DFT results

## Cu4ICl3 in P-43m
GFN1-xTB (tight binding) results
cell volume V: 183.2 Å³
number of formula units Z: 1
volume per atom: 22.90 Å³

## ordered InSb0.25As0.75 in P3m1
GFN1-xTB (tight binding) results
cell volume V: 237.2 Å³
number of atoms in the cell: 8
volume per atom: 29.65 Å³

## ZnZr3Ti2 in P4/mmm
r²SCAN+SOC results
cell volume V (Z = 1): 118.9 Å³
volume per atom: 19.82 Å³

## CaCu3Al2Os2O12 in Pn-3
r²SCAN+U results
cell volume V (Z = 2): 389.6 Å³